Computed values

| compound | symmetry | functional | result |
|---|---|---|---|
| monoclinic HfZr$_{2}$Ni$_{3}$PdAs$_{4}$ | Pm | r2SCAN | DOS at the Fermi level (SOC included) 0.14 per eV per atom |
| hexagonal NaSb$_{3}$F$_{10}$ | P6$_{3}$ | r2SCAN | dimensionless Fröhlich coupling strength for electrons 6.68; Fröhlich coupling constant α for holes 13.0; mean energy of the longitudinal polar phonons 40 meV |